At the DFT (LDA) level, As4Ir4Se3Te [R3, rhombohedral] (remark: doubtful: it includes the strain energy of another functional's geometry) shows a mixing energy relative to IrAsTe and IrAsSe in the P213 structure of 21.51 meV atom⁻¹.